Simulation summary

crystal & space group & method & net magnetic moment [μB per atom] \\
\hline
Li3MnCl6 & C2 & r2SCAN+U & 0.40 \\